DFT results

1. Ca3Rh7B2 (space group R-3m, No. 166): r²SCAN, Reuss's bound at 300 K BR (300 K, r2SCAN) 136.8 GPa